DFT results

Compound; Symmetry; Case; Theory; Remark; Result; expt.
brookite (titanium dioxide); -; -; HSE06; -; theoretical direct band gap 3.886 eV; band gap = 3.2 eV (brookite, approximate)
F11 Mn1 Pb2; Ibam; -; r²SCAN; -; highest spin moment in any atom-centred sphere 3.19 μ_B; -
V2Ni3Ga; Cmmm; -; r²SCAN; -; ΔEf -0.22 eV per atom; -
NaWBr6; C2/c; -; r2SCAN+U+rVV10; -; "electron DOS effective mass 2.2 m0; effective density of states for electrons at T = 300 K 8e+19 cm^-3; spacing of the two lowest conduction bands in the spin channel of the CBM 0.18 eV; effective mass (holes) 3.5 m0; density of states effective mass of holes 4.5 m0; effective density of states for holes at T = 300 K 2.4e+20 cm^-3"; -
SrCoSb2S5; Cmcm; -; r²SCAN; -; "crystal density 3.98 g/cm3; atomisation energy per atom 3.69 eV per atom"; -
ErLuAg2O4; P-3m1; -; r²SCAN; -; energy separation between the two highest valence bands 0.00 eV; -
BaLa3Pd; Pm-3m; on the lattice of BaSr3Pd; SCAN+rVV10; -; DOS near EF (about ±0.2 eV) 2.214 states/eV per atom; -
Ag5 Au1 In2; Pbam; -; r²SCAN; -; resistivity–mean free path product along the worst axis 11.6 ×10⁻¹⁶ Ω m²; -
rhombohedral RbPrSe2(0001) on a hexagonal WSe2(0001) substrate; -; -; r2SCAN+rVV10; -; "work of interfacial separation 0.212 J/m2; shortest distance across the interface 3.46 Å; dipole-induced potential shift at the interface -1.78 eV"; -
Cu1 Gd3 O6; P-1; -; r²SCAN; -; "shear modulus G 59.1 GPa; Young's modulus 155 GPa; Poisson's ratio σ 0.31; crystal density 7.85 g/cm3; hydrostatic bulk modulus 131 GPa; universal elastic anisotropy index 1.4"; -
C12H24HgI2O6; C2/m; -; r2SCAN+rVV10; -; "Hg 5d PDOS per atom integrated over occupied states 9.9; Hg 5d-band center vs. VBM (occupied states) -5.18 eV; H 1s PDOS per atom integrated over occupied states 0.7; H 1s-band center vs. VBM (occupied states) -5.06 eV; C 2p PDOS per atom integrated over occupied states 2.7; C 2p-band center vs. VBM (occupied states) -5.34 eV"; -
Bi1 Cs3 Te6 Y2; C2/m; -; r2SCAN+rVV10; -; "yttrium electric field gradient (Vzz) 0.86 ×10²¹ V/m²; electric field gradient asymmetry η at the yttrium nucleus 0.02; bismuth electric field gradient (Vzz) -7.59 ×10²¹ V/m²; electric field gradient asymmetry η at the bismuth nucleus 0.02; Bi quadrupolar coupling magnitude 77.5 MHz; Bi NQR frequency ν_NQR (highest line) 12.9 MHz"; -
Au(111)/N-terminated Ti3AlN(111) interface; -; -; r2SCAN+rVV10; this method failed its lab check; "work of separation (WoS) 2.04 J/m2; effective work of adhesion min(W_sep, 2γ_metal) 2.04 J/m2"; -
Au3 Ga4 La2 Pt1; P-4m2; -; r²SCAN; -; "volume-specific absorption cross-section σ_abs/V of a small sphere in H₂O (400–700 nm) 24 μm²/μm³; volume-specific absorption cross-section σ_abs/V of a small sphere in H₂O (700–1350 nm) 5.3 μm²/μm³"; -
Ag2 Al4 Ba3; C2/m; -; r²SCAN; -; "silver electric field gradient (Vzz) 12.3 ×10²¹ V/m²; electric field gradient asymmetry η at the silver nucleus 0.85"; -
C15H9NO3; P-1; -; r2SCAN+rVV10 shifted to the HSE06 gap; -; "refractive index at 589 nm in a direction 3° from the a axis 1.58; refractive index at 589 nm for light polarized at 11° to b 2.16; 589 nm refractive index for polarization 35° off the c-axis 2.40"; -
Cd2 In4 Mn1 Pb2; P-1; -; r²SCAN; -; K0 47 GPa; -
Al1 La3 Mg1 (001); Cmcm; 8.2 Å thick; HSE06; -; DOS near EF (about ±0.2 eV) 0.819 states/eV per atom; -
Au1 Pd2 Sr1; R-3m; -; r²SCAN; -; DOS at EF with SOC 0.30 per eV per atom; -
trigonal ZrTe2(0001) on a cubic BaSe(100) substrate; -; -; r2SCAN+rVV10; this method failed a lab check: work of separation; work of interfacial separation 0.388 J/m2; -
cristobalite-like GeSe2; I-42d; -; r2SCAN+rVV10; -; "αV/3 at 100 K 9.4 ×10⁻⁶ K⁻¹; αV/3 at 200 K 11.1 ×10⁻⁶ K⁻¹; αV/3 at 300 K 11.6 ×10⁻⁶ K⁻¹; αV/3 at 400 K 11.8 ×10⁻⁶ K⁻¹; αV/3 at 500 K 11.9 ×10⁻⁶ K⁻¹; αV/3 at 700 K 11.9 ×10⁻⁶ K⁻¹"; GeSe2 (amorphous): linear thermal expansion coefficient = 16 10⁻⁶/K (300 to 500 K, glass, below Tg)
calcium ferrite-type MgAl2O4; Pnma; O vacancy, site 4c at 0.09 0.25 0.57; DD-RSH-CAM; further charges may be stable; "(2+/+) double donor level above the valence band 5.63 eV; (2+/+) double donor level below the conduction band 3.44 eV; (+/0) donor level above the valence band 5.74 eV; (+/0) donor level below the conduction band 3.33 eV"; -
Ba1 Cd1 Ga2 Zn1; I-4m2; -; TPSS; -; DOS near EF (about ±0.2 eV) 0.414 states/eV per atom; -
Be1 Cu2 O3; I-4m2; -; r2SCAN+U; -; "crystal density 5.43 g/cm3; formation energy with respect to competing phases 27 meV atom⁻¹"; -
Ti3Pt2In3; P-62m; -; r²SCAN; -; K0 134 GPa; -
Al1 N1 Zr2; R-3m; -; HSE06; doubtful: it includes the strain energy of another functional's geometry; ΔEf -1.17 eV per atom; -
BaGeIrO6; P312; at 300 K; r²SCAN; -; "phonon frequency below which 50% of the heat is carried for a grain size of 100 nm 67 1/cm; phonon frequency below which 90% of the heat is carried for a grain size of 100 nm 243 1/cm"; -
Cu4 Zn4 Zr1; I4/mmm; -; r²SCAN; -; "Bader volume averaged over Zr sites 13.6 Å^3; Bader volume averaged over Cu sites 14.2 Å^3; Bader volume averaged over Zn sites 13.8 Å^3"; -
beta-Ca3Al2N4; -; point defect Al_{Ca}, on the 4e position, fractional coordinates 0, 0.1, 0.25; r2SCAN with HSE06 band edges; -; "unpaired-spin count for q = +1 0.00; unpaired-spin count for q = 0 1; unpaired-spin count for q = -1 0.00"; -
PbCd2Ni6Te3O18; P63/m; -; r2SCAN+U shifted to the HSE06 gap; -; "ordinary index no at 589 nm (E ⊥ c) 2.13; refractive index along the c axis at 589 nm 2.14"; -
As6 Co1 Rh1; C2/m; -; HSE06; -; "theoretical smallest direct gap 0.21 eV; theoretical electronic band gap Eg with SOC included 0.21 eV; theoretical lowest direct bandgap including spin-orbit interaction 0.21 eV"; -
alpha-sodium molybdate; -; -; r²SCAN; -; "maximum phonon wavenumber 918 1/cm; highest long-wavelength LO phonon frequency ωLO 916 1/cm; mean phonon frequency 347 1/cm; Debye temperature ΘD based on the mean phonon frequency ⟨ω⟩ 666 K; largest gap in the phonon spectrum 413 1/cm; zero-point vibrational energy (ZPVE) 64.6 meV atom⁻¹"; -